[r²SCAN+rVV10] CsKAgP in P21/m: E_hull = 9 meV per atom, cohesive energy = 2.53 eV/atom, crystal density = 4.21 g cm⁻³
[r²SCAN] CsAl(SeO4)2 in P-3, no. 147: E_hull = 0.0 meV per atom, cohesive energy = 4.18 eV/atom, crystal density = 3.86 g cm⁻³
[r²SCAN+rVV10] lorándite TlAsS2: E_hull = 0.0 meV per atom, cohesive energy = 3.22 eV/atom, crystal density = 5.54 g cm⁻³, formation energy with SOC = -0.291 eV/atom; vs observed: density 5.53 g/cm³ (lorandite)
[r²SCAN] γ-CaP2O6 in Cc: E_hull = 0.0 meV per atom, cohesive energy = 5.60 eV/atom, crystal density = 2.79 g cm⁻³; vs observed: CaP2O6 (tetragonal): density 2.82 g/cm³
[r²SCAN+U+rVV10] Cs3AgCo2Br8 in P-3m1: E_hull = 31 meV per atom, crystal density = 4.29 g cm⁻³
[r²SCAN+rVV10] CsRb2BP2 in C2/c, no. 15: E_hull = 1 meV per atom, cohesive energy = 3.20 eV/atom, crystal density = 3.14 g cm⁻³
[r²SCAN+rVV10] KBN2H6 in P21, no. 4: E_hull = 211 meV per atom, cohesive energy = 3.39 eV/atom, crystal density = 1.53 g cm⁻³
[r²SCAN] TlMnRhSe3 in Cmcm, no. 63: E_hull = 77 meV per atom, cohesive energy = 3.63 eV/atom, crystal density = 7.25 g cm⁻³, formation energy with SOC = -0.551 eV/atom
[r²SCAN+rVV10] C28H26N4S4 in P-1: E_hull = 233 meV per atom, cohesive energy = 4.92 eV/atom, crystal density = 1.46 g cm⁻³
[r²SCAN+rVV10] K3Na3SrI8 in R-3m, no. 166: E_hull = 14 meV per atom, cohesive energy = 2.96 eV/atom, crystal density = 3.57 g cm⁻³, formation energy with SOC = -1.629 eV/atom
[r²SCAN+U+rVV10] TlCuSbBr6 in C2, no. 5: E_hull = 60 meV per atom, crystal density = 4.90 g cm⁻³, formation energy with SOC = -0.586 eV/atom
[r²SCAN] LaCu2O4 in I41/a, no. 88: E_hull = 0.0 meV per atom, crystal density = 6.51 g cm⁻³
[r²SCAN] AgCuSe in Cm: E_hull = 49 meV per atom, cohesive energy = 3.20 eV/atom, crystal density = 6.81 g cm⁻³; vs observed: AgCuSe (eucairite): density 7.887 g/cm³ (X-ray density)
[r²SCAN+rVV10] C12H11NO2S in P-1, no. 2: E_hull = 324 meV per atom, cohesive energy = 4.91 eV/atom, crystal density = 1.39 g cm⁻³
[r²SCAN] CsBe2P3O10 in C2/c: E_hull = 0.0 meV per atom, cohesive energy = 5.56 eV/atom, crystal density = 3.03 g cm⁻³
[r²SCAN] Al2O3 in P21/c, no. 14: E_hull = 93 meV per atom, cohesive energy = 6.36 eV/atom, crystal density = 3.55 g cm⁻³; vs observed: Al2O3 (phase not stated): cohesive energy 3077 kJ/mol (atomization enthalpy at 298 K, from tabulated formation and atomization enthalpies, thermochemical cycle); Al2O3 (trigonal, R-3c): density 3.9 g/cm³